Calculated properties

At the HSE06 + SOC level, CB electrons in monoclinic Pb2ZrTiO6 (Cm, monoclinic) shows a Seebeck coefficient at 600 K (doping 1e+18 per cm³) of -590 μV/K, a Seebeck coefficient at 600 K (doping 1e+19 per cm³) of -393 μV/K, a Seebeck coefficient at 600 K (doping 1e+20 per cm³) of -207 μV/K and a Seebeck coefficient at 600 K (doping 1e+21 per cm³) of -75 μV/K. At the HSE06 + SOC level, p-type conduction in orthorhombic YNbPt2Sn2 (Pmn21, orthorhombic) shows a Seebeck coefficient at 600 K (doping 1e+18 per cm³) of 622 μV/K, a Seebeck coefficient at 600 K (doping 1e+19 per cm³) of 425 μV/K, a Seebeck coefficient at 600 K (doping 1e+20 per cm³) of 230 μV/K and a Seebeck coefficient at 600 K (doping 1e+21 per cm³) of 75 μV/K. At the r²SCAN + SOC level, CB electrons in rhombohedral AlSiSe (R-3m, rhombohedral) shows a Seebeck coefficient at 600 K (doping 1e+18 per cm³) of -630 μV/K, a Seebeck coefficient at 600 K (doping 1e+19 per cm³) of -432 μV/K, a Seebeck coefficient at 600 K (doping 1e+20 per cm³) of -238 μV/K and a Seebeck coefficient at 600 K (doping 1e+21 per cm³) of -77 μV/K. At the r²SCAN + SOC level, p-type conduction in orthorhombic SrThBr6 (Pmma, orthorhombic) shows a Seebeck coefficient at 600 K (doping 1e+18 per cm³) of 669 μV/K, a Seebeck coefficient at 600 K (doping 1e+19 per cm³) of 471 μV/K, a Seebeck coefficient at 600 K (doping 1e+20 per cm³) of 278 μV/K and a Seebeck coefficient at 600 K (doping 1e+21 per cm³) of 112 μV/K. According to HSE06 + SOC, CB electrons in tetragonal CdIn2SnAs4 (I-42m, tetragonal) has a Seebeck coefficient at 600 K (doping 1e+18 per cm³) of -162 μV/K and a Seebeck coefficient at 600 K (doping 1e+19 per cm³) of -65 μV/K. At the HSE06 + SOC level, p-type conduction in trigonal KNaSO4 (P-3m1, trigonal) (remark: The holes are so heavy that they may hop rather than move in bands, which the calculation assumes) shows a Seebeck coefficient at 600 K (doping 1e+18 per cm³) of 864 μV/K, a Seebeck coefficient at 600 K (doping 1e+19 per cm³) of 666 μV/K, a Seebeck coefficient at 600 K (doping 1e+20 per cm³) of 468 μV/K and a Seebeck coefficient at 600 K (doping 1e+21 per cm³) of 269 μV/K. According to r²SCAN + SOC, holes in K2CuNbSe4 (Fddd) has a Seebeck coefficient at 600 K (doping 1e+18 per cm³) of 739 μV/K, a Seebeck coefficient at 600 K (doping 1e+19 per cm³) of 540 μV/K, a Seebeck coefficient at 600 K (doping 1e+20 per cm³) of 343 μV/K and a Seebeck coefficient at 600 K (doping 1e+21 per cm³) of 157 μV/K. At the r²SCAN + SOC level, holes in HfSnO3 (R-3) shows a Seebeck coefficient at 600 K (doping 1e+18 per cm³) of 512 μV/K, a Seebeck coefficient at 600 K (doping 1e+19 per cm³) of 316 μV/K, a Seebeck coefficient at 600 K (doping 1e+20 per cm³) of 139 μV/K and a Seebeck coefficient at 600 K (doping 1e+21 per cm³) of 37 μV/K. At the r²SCAN + SOC level, electrons in Ca2TeO5 (C2/c) shows a Seebeck coefficient at 600 K (doping 1e+18 per cm³) of -511 μV/K, a Seebeck coefficient at 600 K (doping 1e+19 per cm³) of -315 μV/K, a Seebeck coefficient at 600 K (doping 1e+20 per cm³) of -139 μV/K and a Seebeck coefficient at 600 K (doping 1e+21 per cm³) of -40 μV/K. According to r²SCAN + SOC, CB electrons in cubic Cs2SiF6 (Fm-3m, cubic) has a Seebeck coefficient at 600 K (doping 1e+18 per cm³) of -500 μV/K, a Seebeck coefficient at 600 K (doping 1e+19 per cm³) of -305 μV/K and a Seebeck coefficient at 600 K (doping 1e+20 per cm³) of -129 μV/K. At the HSE06 + SOC level, CB electrons in hexagonal SrNiO3 (P63mc, hexagonal) shows a Seebeck coefficient at 600 K (doping 1e+18 per cm³) of -790 μV/K, a Seebeck coefficient at 600 K (doping 1e+19 per cm³) of -592 μV/K, a Seebeck coefficient at 600 K (doping 1e+20 per cm³) of -394 μV/K and a Seebeck coefficient at 600 K (doping 1e+21 per cm³) of -202 μV/K. At the r²SCAN + SOC level, electrons in delafossite LuAgO2 (R-3m) shows a Seebeck coefficient at 600 K (doping 1e+18 per cm³) of -518 μV/K, a Seebeck coefficient at 600 K (doping 1e+19 per cm³) of -322 μV/K, a Seebeck coefficient at 600 K (doping 1e+20 per cm³) of -144 μV/K and a Seebeck coefficient at 600 K (doping 1e+21 per cm³) of -41 μV/K. According to HSE06 + SOC, holes in karrooite (MgTi2O5) (Cmcm) has a Seebeck coefficient at 600 K (doping 1e+18 per cm³) of 782 μV/K, a Seebeck coefficient at 600 K (doping 1e+19 per cm³) of 584 μV/K, a Seebeck coefficient at 600 K (doping 1e+20 per cm³) of 389 μV/K and a Seebeck coefficient at 600 K (doping 1e+21 per cm³) of 211 μV/K. At the r²SCAN + SOC level, p-type conduction in paracostibite CoSbS (remark: The undoped crystal's own electrons and holes change the coefficient by 10 μV/K or more up to 10¹⁹ per cm³ at 600 K and up to 10²⁰ at 900 K, and the second set's often at heavier doping and lower temperature too. Those values, of which some even have their sign reversed, hang on the gap, and on giving electrons and holes the same relaxation time. r2SCAN usually makes a gap too narrow. HSE06 gives these bands a gap of 1.32 eV) shows a Seebeck coefficient at 600 K (doping 1e+18 per cm³) of 334 μV/K, a Seebeck coefficient at 600 K (doping 1e+19 per cm³) of 529 μV/K, a Seebeck coefficient at 600 K (doping 1e+20 per cm³) of 343 μV/K and a Seebeck coefficient at 600 K (doping 1e+21 per cm³) of 156 μV/K. According to HSE06 + SOC, p-type conduction in monoclinic Ba3MoO6 (C2/m, monoclinic) has a Seebeck coefficient at 600 K (doping 1e+18 per cm³) of 690 μV/K, a Seebeck coefficient at 600 K (doping 1e+19 per cm³) of 492 μV/K, a Seebeck coefficient at 600 K (doping 1e+20 per cm³) of 299 μV/K and a Seebeck coefficient at 600 K (doping 1e+21 per cm³) of 144 μV/K. At the HSE06 + SOC level, CB electrons in rhombohedral CsBrO3 (R3m, rhombohedral) shows a Seebeck coefficient at 600 K (doping 1e+18 per cm³) of -601 μV/K, a Seebeck coefficient at 600 K (doping 1e+19 per cm³) of -404 μV/K, a Seebeck coefficient at 600 K (doping 1e+20 per cm³) of -222 μV/K and a Seebeck coefficient at 600 K (doping 1e+21 per cm³) of -99 μV/K.